Compound, Space group, Method, Result
TaNbAs₂, Imm2, optB88-vdW, unit cell volume (8 atoms) 143.6 Å³
NaBiF₄ (sodium bismuth fluoride), I4₁/amd, HSE12s, unit cell volume 340.9 Å³; number of formula units Z 4; volume per atom 14.20 Å³
Ac₂BiTe, R3̄m, DFT (r2SCAN), "unit cell volume (hexagonal axes, 12 atoms) 473.3 Å³"
LiAgI₂, I4̄2d, r²SCAN+rVV10, unit cell volume 530.2 Å³; number of atoms in the cell 16; volume per atom 33.14 Å³
TiGe2, Cmcm, DFT (r2SCAN), unit cell volume (12 atoms) 192.8 Å³
PdSiS, P2₁3, DFT (r2SCAN), unit cell volume (Z = 4) 197.3 Å³
SrAg₅, F4̄3m, vdW-DF, unit cell volume 550.5 Å³; number of atoms in the cell 24
W₄TcP₅, C2, DFT (r2SCAN), unit cell volume (20 atoms) 286.8 Å³; volume per atom 14.34 Å³
YIrSi, P2₁3, DFT (r2SCAN), unit cell volume 240.4 Å³; number of atoms in the cell 12
Pt₂MgGa, P4/mmm, DFT (PBEsol), unit cell volume (Z = 1) 60.00 Å³
Cs2MgBeCl6, P-3m1, DFT (r2SCAN), unit cell volume 269.0 Å³; number of formula units Z 1
NaBeAsO4, Cc, DFT (r2SCAN), unit cell volume (28 atoms) 330.7 Å³